Simulation summary

DFT (r2SCAN) gives antiperovskite Sr3SnO a unit-cell volume (5 atoms) of 136.8 Å³.
DFT (r2SCAN) gives TlBaMg3V3O12 (C2/c) a volume of the conventional unit cell (Z = 4) of 1048 Å³ and a volume per atom of 13.10 Å³.
PET-OMAD-S (machine-learned potential) predicts that Zn4Sn3SiP8 (C2) has a unit cell volume of 683.4 Å³ and a number of formula units Z of 2.
DFT-LDA gives A15 V3Au (Pm-3n) a unit cell volume of 109.1 Å³, a number of formula units Z of 2 and a volume per atom of 13.63 Å³.
MACE-MPA-0 (machine-learned potential) predicts that NbZn2 (Fd-3m) has a volume of the conventional unit cell of 364.2 Å³, a number of atoms in the cell of 24 and a volume per atom of 15.18 Å³.
SevenNet-0 (machine-learned potential) gives Sn (I4/mmm) a cell volume V of 309.2 Å³ and a number of atoms in the cell of 8.
DFT (r2SCAN) predicts that Ti3V3C2N4 (P3m1) has a unit-cell volume (Z = 1) of 110.3 Å³.
PET-OMat-S (machine-learned potential) predicts that InAlAsP (Pmm2) has a cell volume (4 atoms) of 99.29 Å³.
MS2 gives rock-salt GeS (Fm-3m) a cell volume of 155.7 Å³ and a number of atoms in the cell of 8.
r2SCAN+rVV10 gives BiAl2Se5 (R-3m) a unit cell volume (hexagonal axes, 24 atoms) of 636.5 Å³ and a volume per atom of 26.52 Å³.
PET-OMat-S (machine-learned potential) predicts that L1₂-ordered Pt3Ag has a conventional cell volume (4 atoms) of 63.92 Å³.
DFT (PBE) predicts that LaPt3Be2 (P6/mmm) has a unit cell volume of 95.04 Å³ and a number of atoms in the cell of 6.
r2SCAN+rVV10 gives AgGaTeSe (Pna2_1) a cell volume V (Z = 4) of 437.0 Å³.
DFT (PBEsol) predicts that In3GaSb4 (R3m) has a unit-cell volume (hexagonal axes) of 795.3 Å³ and a number of atoms in the cell of 24.
DFT (r2SCAN) gives ScGa3N4 (Cm) a unit cell volume (16 atoms) of 194.2 Å³.
DFT (r2SCAN) gives TiNbMo5 (Fmm2) a unit cell volume (Z = 4) of 450.5 Å³.
hybrid DFT (HSE06) predicts that BaZnSbH (P3m1) has a volume of the conventional unit cell (4 atoms) of 94.29 Å³.
DFT (r2SCAN) predicts that SrCu2O4 (I4_1/a) has a volume of the unit cell of 335.4 Å³ and a number of atoms in the cell of 28.
PET-OMat-S (machine-learned potential) predicts that Tl3AsSe3 (R3m) has a conventional cell volume (hexagonal axes, 21 atoms) of 658.6 Å³ and a volume per atom of 31.36 Å³.
optPBE-vdW gives W3Si4 (I4/mmm) a volume of the conventional unit cell of 198.7 Å³ and a number of formula units Z of 2.
r2SCAN+rVV10 predicts that PdGeTe3 (R-3m) has a conventional cell volume (hexagonal axes, Z = 6) of 776.7 Å³ and a volume per atom of 25.89 Å³.
DFT (r2SCAN) predicts that WPd2Pt6 (Immm) has a unit cell volume (18 atoms) of 274.2 Å³.
DFT-LDA gives BaSrZr2O6 (Fm-3m) a unit cell volume of 562.1 Å³ and a number of formula units Z of 4.
SCAN+rVV10 predicts that LiZrIrSi (F-43m) has a cell volume of 231.7 Å³ and a number of formula units Z of 4.